Simulation summary

ZrI3 in Pmmn / vdW-DF2 / unit cell volume: 686.6 Å³ / number of atoms in the cell: 16
Au5In in P-6m2 / DFT (LDA) / unit cell volume: 105.1 Å³ / number of atoms in the cell: 6
Nb6MnRu in I4/mmm / DFT (r2SCAN) / unit cell volume: 269.1 Å³ / number of atoms in the cell: 16
CoRh2Ni3Zn6 in Immm / hybrid DFT (HSE06) / unit cell volume (24 atoms): 295.5 Å³
Sc3As2Te in I4/mmm / DFT (r2SCAN) / unit cell volume: 265.7 Å³ / number of atoms in the cell: 12
VZrC2 in P-6m2 / PET-OMat-S (machine-learned potential) / unit cell volume (4 atoms): 52.44 Å³
Li4PTe in P-1 / DFT (r2SCAN) / unit cell volume: 238.3 Å³ / number of formula units Z: 2
MgYRhCu in F-43m / PET-OMat-S (machine-learned potential) / unit cell volume: 291.8 Å³ / number of formula units Z: 4 / volume per atom: 18.24 Å³
Fe3AlSi in Pm-3m / DFT-PBEsol / unit cell volume (5 atoms): 70.15 Å³
BaCu3Zn in P21/m / DFT (r2SCAN) / unit cell volume (Z = 2): 214.7 Å³
ScSb3Se2Te4 in R3m / MACE-MPA-0+D3(BJ) (machine-learned potential) / unit cell volume (hexagonal axes, Z = 3): 869.2 Å³
SnPbGe4S2Te4 in Cm / DFT (r2SCAN) / unit cell volume: 665.6 Å³ / number of atoms in the cell: 24
HfTa in P-3m1 / DFT-PBE / unit cell volume: 81.68 Å³ / number of atoms in the cell: 4 / volume per atom: 20.42 Å³
Zr3S4Te2 in P3m1 / r2SCAN+rVV10 / unit cell volume: 229.1 Å³ / number of formula units Z: 1
ScZnAlO4 in Imma / rigid-ion Morse (force field) / unit cell volume: 298.4 Å³ / number of atoms in the cell: 28
Al8PAs7 in R3m / DFT-PBEsol / unit cell volume (hexagonal axes): 1081 Å³ / number of formula units Z: 3
Cs3PrPm2S6 in C2/m / r2SCAN+rVV10 / unit cell volume (24 atoms): 737.5 Å³
MgCuF4 in P2_1/c / SevenNet-l3i5 (machine-learned potential) / unit cell volume: 139.6 Å³ / number of formula units Z: 2 / volume per atom: 11.63 Å³
AgHgZnInSeS3 in P1 / DFT (r2SCAN) / unit cell volume (Z = 1): 194.5 Å³
Co2In2Si3 in P6_3/mmc / DFT (r2SCAN) / unit cell volume (Z = 4): 423.6 Å³
B-type Gd2O3 / hybrid DFT (HSE06) / unit cell volume (Z = 6): 434.4 Å³
PbSnSSe in P2_1/m / DFT-PBEsol / unit cell volume (8 atoms): 207.5 Å³
NaCaMnO4 in Pnma / r2SCAN+U / unit cell volume (28 atoms): 392.8 Å³ / volume per atom: 14.03 Å³
AgTaS3 in Cmcm / DFT (r2SCAN) / unit cell volume: 373.0 Å³ / number of formula units Z: 4
Ag2MgO2 in R-3m / DFT (r2SCAN) / unit cell volume (hexagonal axes, 15 atoms): 182.4 Å³ / volume per atom: 12.16 Å³
Ir5Ga4Al in P4/mmm / DFT (r2SCAN) / unit cell volume (10 atoms): 137.7 Å³
Y2NiIr3 in R-3m / DFT (r2SCAN) / unit cell volume (hexagonal axes): 307.8 Å³ / number of atoms in the cell: 18
antiperovskite Nd3PbN / r2SCAN+rVV10 / unit cell volume: 125.5 Å³ / number of formula units Z: 1
YCdPb in I4/mmm / DFT (r2SCAN) / unit cell volume (Z = 4): 316.3 Å³
zincblende BSb / RPBE / unit cell volume: 152.6 Å³ / number of atoms in the cell: 8
In2GaPBi2 in I-4m2 / MACE-MPA-0 (machine-learned potential) / unit cell volume (12 atoms): 392.1 Å³
Al4Ge3 in R-3m / DFT (r2SCAN) / unit cell volume (hexagonal axes): 458.4 Å³ / number of atoms in the cell: 21